{"formula": "spinel tin nitride", "case": "carbon atom occupying a nitrogen lattice site", "xc": "HSE", "trap level E_t − E_v (3+/+) [eV]": 0.53, "trap depth E_c − E_t (3+/+) [eV]": 1.11, "trap level E_t − E_v (+/0) [eV]": 0.73, "trap depth E_c − E_t (+/0) [eV]": 0.91, "trap level E_t − E_v (0/−) [eV]": 1.06, "trap depth E_c − E_t (0/−) [eV]": 0.57}